Simulation summary

In2AlGaP3As (Cm) was studied in HSE06, where its cell volume (16 atoms) equals 377.0 Å³ and its volume per atom equals 23.56 Å³.
Within r²SCAN, Sr2Cu3S2O3 (Imm2) is found to have a volume of the conventional unit cell (Z = 2) of 312.5 Å³.
La2Hf2N7 (C2/m) was studied in r²SCAN, where its cell volume V equals 344.7 Å³, its number of atoms in the cell equals 22 and its volume per atom equals 15.67 Å³.
Within r2SCAN+D4, GaBSb2 (P-4m2) is found to have a volume of the conventional unit cell (4 atoms) of 91.80 Å³.
Within LDA, copper(I) dicyanamide (Cmcm) (remark: doubtful: it relaxed to a cell whose proportions differ from the given one's by over 8%) is found to have a unit cell volume (24 atoms) of 289.5 Å³.
LaPd2O4 (I41/a) was studied in r²SCAN, where its volume of the conventional unit cell (28 atoms) equals 362.9 Å³ and its volume per atom equals 12.96 Å³.
Al4Te3SeAt4 (P1) was studied in r2SCAN+D3(BJ), where its volume of the conventional unit cell equals 444.3 Å³, its number of formula units Z equals 1 and its volume per atom equals 37.03 Å³.
Ba8Ag2Ga (C2/m) was studied in r²SCAN, where its unit cell volume equals 996.4 Å³ and its number of formula units Z equals 2.
Within LDA, K3RbSeTe (R3m) is found to have a volume of the conventional unit cell (hexagonal axes) of 706.9 Å³ and a number of formula units Z of 3.
Within PET-OMAD-S (machine-learned potential), titanium monosulphide (P63/mmc) is found to have a cell volume (4 atoms) of 57.01 Å³.
indium mononitride was studied in r2SCAN+SOC, where its unit-cell volume equals 62.33 Å³ and its number of formula units Z equals 2.
ScAgCuAl (F-43m) was studied in r²SCAN, where its volume of the conventional unit cell equals 259.0 Å³ and its number of atoms in the cell equals 16.
SrAlGaS4 (I222) was studied in PET-OMat-S (machine-learned potential), where its volume of the unit cell equals 338.1 Å³, its number of formula units Z equals 2 and its volume per atom equals 24.15 Å³.
Ag3CuSe2 (R-3m) was studied in r²SCAN, where its cell volume (hexagonal axes) equals 501.4 Å³ and its number of atoms in the cell equals 18.
Within r²SCAN, Cd2Sb2O7 (Imma) is found to have a cell volume V of 547.4 Å³ and a number of atoms in the cell of 44.
Within SevenNet-0 (machine-learned potential), caesium copper trichloride (C2221) is found to have a unit cell volume (Z = 8) of 1158 Å³.